Simulation summary

Ge/GaP heterostructure on a (110) GaAs₀.₅P₀.₅ substrate by HSE06 + SOC (remark: this method failed a lab check: barrier for electrons) => electron barrier from the first layer into the second 0.411 eV; vs measured: the interface of Ge with GaP: conduction band offset = 0.77 eV (in size, (110) face, amorphous Ge on GaP(110), photoemission)
GaP₀.₃₇₅As₀.₆₂₅/Ga₀.₁₂₅Al₀.₈₇₅P heterostructure on a (001) GaAs substrate by HSE06 + SOC => electron barrier from the first layer into the second -0.460 eV, hole barrier from the first layer into the second 0.714 eV, calculated first layer's gap 1.605 eV, calculated second layer's gap 1.860 eV